Computed values

r2SCAN+D3(BJ)-ATM gives Ca2LaBiO6 (space group C2/m) a mh* (harmonic average over directions) of 1.551 m0.

r²SCAN predicts that Zr2V3Mn (space group R-3m) has a TC of 620 K, a mean-field ordering temperature of 1160 K, a Curie–Weiss temperature of -1710 K and a bandwidth of spin-wave excitations of 569 meV.

r²SCAN predicts that Co2PdPt5 (space group I4/mmm) (+2.4% uniaxial strain along [001], other dimensions held) has a wavenumber of the lowest-lying optical phonon at the Brillouin zone centre (negative if imaginary) of 59.02 cm-1.

r2SCAN+rVV10 gives CuS2O6F2 (space group P-1) a mass-specific isochoric heat capacity at 298 K of 0.686 J/(g K).

r²SCAN predicts that FeCoPd4 (space group P4/mmm) has a net magnetization of 1.10 Bohr magnetons per atom.

r²SCAN gives B1 AgBr an energy above the convex hull of 0.0 meV per atom, an E_coh of 2.56 eV per atom and a D_calc of 6.44 g/cc. As measured, it has a cohesive energy of 119 kcal/mol and a density of 6.474 g/cm³ (bromyrite).

GW (G₀W₀@r2SCAN) predicts that a neutral Si vacancy (V_{Si}) (site 1 of 2) in ordered Ge0.5Si2.5N4 (space group I-4) (28-atom cell) has a calculated largest Eg near the Fermi energy of 2.663 eV and a calculated electronic gap between occupied and empty levels of 1.319 eV.

r²SCAN gives Sc2Pt9Ag (space group P4/mmm) a volume of 15.7 Å³ per atom.

PET-OMAD-S (machine-learned potential) gives Hf4RhIn (space group P4/mmm) a wavenumber of the lowest-lying optical phonon at the Brillouin zone centre (negative if imaginary) of 56.97 cm-1.

r²SCAN predicts that AlB2-type BaGa2 (space group P6/mmm) has a peak center of the strongest Raman line of 191 cm-1.

r²SCAN gives Sc3Au2Hg3 (space group P-62m) a resistivity–mean free path product along the worst axis of 17.8 ×10⁻¹⁶ Ω m².

HSE gives Ca4CoNi3O4 (space group Fmmm) a DOS within ~0.4 eV of EF of 0.055 states/eV per atom, a spin polarization ratio near the Fermi energy of -66.34 % and a maximum site-projected spin moment of 1.181 Bohr magnetons.

r2SCAN+U gives Ni2TiSiO6 (space group P-1) a D_calc of 4.73 g/cc and an energy above the lowest-energy combination of other phases of 36 meV per atom.

r²SCAN predicts that 15R-ZnS has an ordinary refractive index of 2.317 and a refractive index for light polarized along the c axis of 2.336. Measurements on ZnS (wurtzite, P63mc) find a refractive index of 2.25 (at 5000 nm, in the basal plane) and a refractive index of 2.378 (at 589.3 nm, along c, 293 K).

GGA-PBEsol predicts that PuPt2Si2 (space group P4/nmm) (+1% biaxial strain in the (001) plane) (remark: not the ground state) has an a of 4.221 Å, a lattice parameter c of 9.669 Å, a D_calc of 13.31 g/cc, a mean nearest-neighbour (NN) spacing of 2.560 Å, a d_min(Pu–first shell) of 3.162 Å and a largest Pu–ligand distance in the first coordination shell of 3.257 Å.

r2SCAN+rVV10 predicts that PdCr3Te8 (space group R-3m) has an E_f of -0.33 eV per atom.

r2SCAN with HSE06 band edges gives a Si vacancy (V_{Si}) in thortveitite (Sc2Si2O7) (remark: further charges may be stable) a luminescence band width at 300 K for capture of a hole by the defect with charge -3 of 0.83 eV.

r2SCAN and r2SCAN+rVV10 predicts that InAsS3 (space group Cmc21) has a n (E ∥ a) of 3.420, a nb of 2.558 and a refractive index for light polarized along the c axis of 3.028.

r²SCAN gives RuCo4Ni (space group P3m1) a DOS within ~0.2 eV of EF of 0.896 states/eV per atom, a spin polarization ratio near the Fermi energy of -37.62 % and a maximum site-projected spin moment of 1.939 Bohr magnetons.

HSE predicts that Y3AsSb2 (space group Fmmm) has a calculated band gap of 0.00 eV.

PET-MAD-S 1.6 (machine-learned potential) predicts that Sc2InAlN4 (space group C2/m) (-1.6% uniaxial strain along [100]) has a wavenumber of the lowest-lying optical phonon at the Brillouin zone centre (negative if imaginary) of 175.8 cm-1.

r²SCAN predicts that AgAlGeS4 (space group I-4) has an elastic constant C16 of -1.4 GPa.

r²SCAN predicts that Hf4C3 (space group R-3m) has an elastic constant C11 of 415 GPa, an elastic constant C12 of 88.8 GPa, an elastic constant C13 of 70.3 GPa, an elastic constant C33 of 361 GPa, an elastic constant C44 of 47.7 GPa and an elastic constant C14 of 30.3 GPa.

r²SCAN gives PbZrSiO5 (space group C2/c) an energy above the convex hull of 37 meV per atom, an E_coh of 6.27 eV per atom, a D_calc of 6.12 g/cc and a formation energy E_f calculated with spin–orbit coupling (SOC) of -2.805 eV per atom.

r²SCAN gives NbAl2 (space group Cmmm) a mean net atomic charge of Nb from Bader analysis of -0.35 e and a mean net atomic charge of Al from Bader analysis of 0.18 e.

r²SCAN gives Sr3Ta2O8 (space group C2/c) a CBM effective mass of 3.20 m0.

r²SCAN predicts that LiInSiO4 olivine has a single-axis rms displacement u_rms (Li, 298 K) of 0.132 Å, a single-axis rms displacement u_rms (In, 298 K) of 0.064 Å, a single-axis rms displacement u_rms (Si, 298 K) of 0.064 Å and a single-axis rms displacement u_rms (O, 298 K) of 0.081 Å.

r2SCAN+U predicts that Tl3TiF6 (space group Immm) has an electric field gradient Vzz at Ti of 7.94 ×10²¹ V/m², an EFG asymmetry (Ti) of 0.13, a magnitude of the Ti quadrupole coupling constant of 47.4 MHz and a highest NQR transition frequency for Ti of 10.1 MHz.

r2SCAN+U shifted to the HSE06 gap gives BaNi(SeO3)2 (space group Pnma) a threshold energy for direct absorption of 1 per micrometer of 5.28 eV, a calculated absorption edge offset above Eg of 0.16 eV, a threshold energy for direct absorption of 10 per micrometer of 5.66 eV, an absorption coefficient at 589 nm from direct transitions of 0.00 per μm and an ideal solar cell efficiency for a 0.5 μm thick absorber with direct absorption only of 0.0 %.

r²SCAN gives Ba2PdPt3Ga4 (space group P-4m2) a Ba 5d PDOS at EF (states/eV/Ba atom) of 0.48, a Pd 4d PDOS at EF (states/eV/Pd atom) of 0.25, a Pt 5d PDOS at EF (states/eV/Pt atom) of 0.31, a Ga 4s PDOS at EF (states/eV/Ga atom) of 0.079 and a Ga 4p PDOS at EF (states/eV/Ga atom) of 0.56.

HSE gives Ti2V2C3 (space group R3m) (at 12 GPa) (remark: doubtful: the average over energy may be far from the value at the Fermi level itself, and can even change the other way) a DOS within ~0.2 eV of EF of 0.184 states/eV per atom.

r²SCAN predicts that Zr6Rh7Ga16 (space group Fm-3m) has a σ_abs/V for a small spherical nanoparticle in water at λ = 400–700 nm of 14 μm²/μm³ and a σ_abs/V for a small spherical nanoparticle in water at λ = 700–1350 nm of 5.4 μm²/μm³.